Calculated properties

orthorhombic ZrAsTe (Immm) by r2SCAN+rVV10 -> unit-cell volume 285.0 Å³, number of atoms in the cell 12
ilmenite-type ZnSnO3 (R-3) by SevenNet-l3i5+D3(BJ) (machine-learned potential) -> unit-cell volume (hexagonal axes) 350.2 Å³, number of formula units Z 6
tetragonal Ag₅BrI₄ (I4/mmm) by GFN1-xTB (tight binding) -> unit-cell volume 564.1 Å³, number of formula units Z 2
tetragonal LiZrIrSn (P4₂/mmc) by DFT-PBEsol -> unit-cell volume 135.2 Å³, number of atoms in the cell 8
tetragonal Li₂AcBS₄ (I4̄2m) by DFT-r2SCAN -> unit-cell volume 303.7 Å³, number of formula units Z 2
orthorhombic Sr₂Y₂Cu₂SeSTe₄ (Amm2) by DFT-r2SCAN -> unit-cell volume (24 atoms) 652.2 Å³
hexagonal KAg₃Zn₂ (P6/mmm) by DFT-r2SCAN -> unit-cell volume 123.8 Å³, number of atoms in the cell 6
tetragonal Ba₂TiTe₄ (I4/mmm) by MACE-MPA-0 (machine-learned potential) -> unit-cell volume 511.9 Å³, number of formula units Z 2
cubic HfIrSn (F4̄3m) by DFT-PBEsol -> unit-cell volume (Z = 4) 250.0 Å³, volume per atom 20.83 Å³
orthorhombic Pr₂BeSiB₆ (Amm2) by DFT-PBE -> unit-cell volume 256.8 Å³, number of formula units Z 2
tetragonal BaMg₂RhGa (P4/mmm) by DFT-r2SCAN -> unit-cell volume 124.9 Å³, number of formula units Z 1
hexagonal HfRuN₂ (P6̄m2) by DFT-PBE -> unit-cell volume (4 atoms) 44.16 Å³, volume per atom 11.04 Å³
monoclinic SrY₃HfN₅ (P2₁/m) by DFT-r2SCAN -> unit-cell volume (20 atoms) 291.6 Å³, volume per atom 14.58 Å³
LaScAl2O6 (Fm-3m) by DFT-PBEsol -> unit-cell volume (40 atoms) 404.9 Å³
trigonal Li₂NbN₂F (P3̄m1) by DFT-HSE06 -> unit-cell volume (Z = 1) 58.92 Å³
tetragonal Pb₃SnSe₄ (P4/mmm) by MACE-MPA-0 (machine-learned potential) -> unit-cell volume (Z = 1) 236.7 Å³